## Sr3Ta5O15 (P4/mbm)
r2SCAN results
E_hull: 32 meV/atom
cohesive energy per atom: 7.06 eV/atom
D(EF): 0.11 per eV per atom
unrenormalized Sommerfeld coefficient γ0: 6.0 mJ/(mol K²)
crystal density: 7.63 g/cm3
formation energy with SOC: -3.243 eV/atom